Simulation summary

| Crystal | Symmetry | Theory | Result |
|---|---|---|---|
| Ca3Al2Si2 | Immm | r²SCAN | bulk resistivity times mean free path along the axis where the product is largest 285 ×10⁻¹⁶ Ω m² |
| Sr2Ni9Ga | #65 | r²SCAN | bulk resistivity times mean free path along the axis where the product is largest 17.1 ×10⁻¹⁶ Ω m²; spin polarisation of the current 25 % |
| Mn3Al | #47 | r²SCAN | bulk resistivity times mean free path along the axis where the product is largest 65.9 ×10⁻¹⁶ Ω m² |
| LaSc2Fe9 | R-3m | r²SCAN | bulk resistivity times mean free path along the axis where the product is largest 30.9 ×10⁻¹⁶ Ω m²; spin polarisation of the current 27 % |